We ran r2SCAN+rVV10 on orthorhombic Ag2 N1 Sr5 (space group Fmmm, #69) and found that its closest Sr–N contact distance is 2.60 Å and its nearest-neighbour spacing d(Ag–Ag) is 2.91 Å.

When La2Pt3Sn (space group P63/mmc) is calculated with DFT-r2SCAN, the nearest-neighbour spacing d(Pt–Pt) is 2.62 Å, the closest Pt–Sn contact distance is 2.62 Å and the closest La–Pt contact distance is 3.25 Å.

We ran DFT-r2SCAN on monoclinic Au2 Cu1 (space group C2/m, #12) and found that its nearest-neighbour spacing d(Cu–Cu) is 2.57 Å and its closest Cu–Au contact distance is 2.65 Å.

When monoclinic Br8 Pb2 Pt1 (space group C2/m, #12) is calculated with r2SCAN+rVV10, the closest Pt–Br contact distance is 2.47 Å and the closest Pb–Br contact distance is 2.79 Å.

When orthorhombic Cs5 F2 Nb1 S4 (space group Amm2, #38) is calculated with r2SCAN+rVV10, the closest Nb–S contact distance is 2.28 Å and the closest Cs–F contact distance is 2.82 Å.

When orthorhombic Pt1 Y1 Zn3 (space group Cmcm, #63) is calculated with DFT-r2SCAN, the closest Pt–Zn contact distance is 2.50 Å, the nearest-neighbour spacing d(Zn–Zn) is 2.53 Å and the closest Y–Pt contact distance is 3.02 Å.

We ran DFT-r2SCAN on MgCuAs (space group P63mc) and found that its closest Cu–As contact distance is 2.49 Å and its closest Mg–Cu contact distance is 2.67 Å.

We ran DFT-r2SCAN on K2Li2HfSe4 (space group C2/m) and found that its closest Li–Se contact distance is 2.47 Å, its closest Hf–Se contact distance is 2.69 Å and its closest K–Se contact distance is 3.34 Å.

When orthorhombic In1 K2 Li1 P2 (space group Cmce, #64) is calculated with DFT-r2SCAN, the closest In–P contact distance is 2.62 Å, the closest Li–P contact distance is 2.69 Å and the closest K–P contact distance is 3.32 Å.

When trigonal Br3 H2 I1 U2 (space group P3m1, #156) is calculated with r2SCAN+rVV10, the closest U–H contact distance is 2.32 Å, the closest U–Br contact distance is 3.02 Å and the closest H–I contact distance is 3.18 Å.

When rhombohedral Mn1 S10 Ta4 (space group R3m, #160) is calculated with r2SCAN+rVV10, the closest Mn–S contact distance is 2.35 Å and the closest Ta–S contact distance is 2.47 Å.

When tetragonal Fe1 Ir1 Ti6 (space group I4/mmm, #139) is calculated with DFT-r2SCAN, the closest Ti–Fe contact distance is 2.64 Å, the closest Ti–Ir contact distance is 2.64 Å and the nearest-neighbour spacing d(Ti–Ti) is 2.82 Å.

We ran r2SCAN+rVV10 on orthorhombic Ce1 K1 Te3 Zn1 (space group Cmcm, #63) and found that its closest Zn–Te contact distance is 2.64 Å, its closest Ce–Te contact distance is 3.18 Å and its closest K–Te contact distance is 3.54 Å.

When tetragonal Ga3 In1 Ir4 Sr2 (space group P-4m2, #115) is calculated with DFT-r2SCAN, the closest Ir–Ga contact distance is 2.50 Å, the closest Ir–In contact distance is 2.62 Å and the closest Sr–Ir contact distance is 3.29 Å.

We ran r2SCAN+rVV10 on trigonal As1 Ge1 P1 Sn1 (space group P3m1, #156) and found that its closest Sn–P contact distance is 2.51 Å, its closest Ge–P contact distance is 2.52 Å and its closest Sn–As contact distance is 2.62 Å.

When V2Te3 (space group C2/m) is calculated with r2SCAN+rVV10, the closest V–Te contact distance is 2.73 Å.

We ran DFT-r2SCAN on AuGeSiP3 (space group Cm) and found that its closest Si–P contact distance is 2.21 Å, its closest Ge–P contact distance is 2.30 Å and its closest Au–P contact distance is 2.39 Å.

We ran DFT-r2SCAN on FeCo6Rh (space group Amm2) and found that its nearest-neighbour spacing d(Co–Co) is 2.48 Å, its closest Fe–Co contact distance is 2.48 Å and its closest Co–Rh contact distance is 2.52 Å.

When monoclinic Ni1 Pd4 Pt1 (space group C2/m, #12) is calculated with DFT-r2SCAN, the closest Ni–Pd contact distance is 2.65 Å and the closest Pd–Pt contact distance is 2.71 Å.

When monoclinic Ge1 Na2 Rh2 S6 (space group C2/m, #12) is calculated with DFT-r2SCAN, the closest Rh–S contact distance is 2.37 Å, the closest Ge–S contact distance is 2.40 Å and the closest Na–S contact distance is 2.85 Å.

When HfCoPd2 (space group P4/mmm) is calculated with DFT-r2SCAN, the closest Hf–Co contact distance is 2.75 Å and the nearest-neighbour spacing d(Pd–Pd) is 2.75 Å.

We ran r2SCAN+rVV10 on hexagonal Au1 Bi2 Ca3 Sn3 (space group P-62m, #189) and found that its closest Au–Sn contact distance is 2.90 Å, its closest Ca–Au contact distance is 3.15 Å and its closest Sn–Bi contact distance is 3.22 Å.

We ran r2SCAN+rVV10 on triclinic C10H12ClN3O (space group P-1, #2) and found that its closest H–N contact distance is 1.02 Å, its closest C–H contact distance is 1.08 Å, its closest C–O contact distance is 1.23 Å, its closest C–N contact distance is 1.32 Å, its nearest-neighbour spacing d(C–C) is 1.39 Å and its closest H–Cl contact distance is 2.09 Å.

When monoclinic Te3 Y1 Zr1 (space group C2/m, #12) is calculated with r2SCAN+rVV10, the closest Zr–Te contact distance is 2.90 Å and the closest Y–Te contact distance is 3.01 Å.

When monoclinic La4 Ni1 Sn1 (space group P2_1/m, #11) is calculated with DFT-r2SCAN, the closest La–Ni contact distance is 2.68 Å and the closest La–Sn contact distance is 3.30 Å.

We ran DFT-r2SCAN on Ag3(PO4)2 (space group P-1) and found that its closest P–O contact distance is 1.51 Å and its closest Ag–O contact distance is 2.10 Å.

We ran DFT-r2SCAN on NdGa (space group Cmcm) and found that its nearest-neighbour spacing d(Ga–Ga) is 2.62 Å and its closest Nd–Ga contact distance is 3.16 Å.

When monoclinic Ag1 Cl6 Cs1 Fe1 (space group C2, #5) is calculated with r2SCAN+U+rVV10, the closest Fe–Cl contact distance is 2.30 Å, the closest Ag–Cl contact distance is 2.45 Å and the closest Cs–Cl contact distance is 3.40 Å.

When Cs3PuNb2O8 (space group P-3m1) is calculated with r2SCAN+U, the closest Nb–O contact distance is 1.79 Å, the closest Pu–O contact distance is 2.37 Å and the closest Cs–O contact distance is 2.84 Å.

We ran DFT-r2SCAN on rhombohedral Na1 O8 (space group R-3m, #166) and found that its nearest-neighbour spacing d(O–O) is 1.20 Å and its closest Na–O contact distance is 2.38 Å.

When triclinic C12H24CdN10O10 (space group P-1, #2) is calculated with r2SCAN+rVV10, the closest O–H contact distance is 0.98 Å, the closest C–H contact distance is 1.08 Å, the closest C–O contact distance is 1.23 Å, the nearest-neighbour spacing d(N–N) is 1.31 Å, the closest C–N contact distance is 1.33 Å and the closest Cd–O contact distance is 2.26 Å.

When LiAg2PO4 (space group I-4) is calculated with DFT-r2SCAN, the closest P–O contact distance is 1.55 Å, the closest Li–O contact distance is 1.93 Å and the closest Ag–O contact distance is 2.36 Å.